Computed values

HfTiTe4 (P2/m), sheet, 1 layer
functional: PBEsol+DMFT
highest long-lived on-site d-electron moment in the paramagnetic (PM) phase: 0.139 μ_B
largest instantaneous d-shell magnetic moment: 1.520 μ_B
quasiparticle mass enhancement factor m*/mb: 1.137

Sr6Se5 (C2/m), electrons
functional: r²SCAN+SOC
remark: The undoped crystal's own electrons and holes change the coefficient by 10 μV/K or more up to 10¹⁹ per cm³ at 600 K and up to 10²⁰ at 900 K, and the second set's often at heavier doping and lower temperature too. Those values hang on the gap, and on giving electrons and holes the same relaxation time. r2SCAN usually makes a gap too narrow. HSE06 gives these bands a gap of 0.71 eV
thermopower at room temperature for a doping level of 1e+18 cm⁻³: -525 μV K⁻¹
thermopower at room temperature for a doping level of 1e+19 cm⁻³: -329 μV K⁻¹
thermopower at room temperature for a doping level of 1e+20 cm⁻³: -148 μV K⁻¹
thermopower at room temperature for a doping level of 1e+21 cm⁻³: -31 μV K⁻¹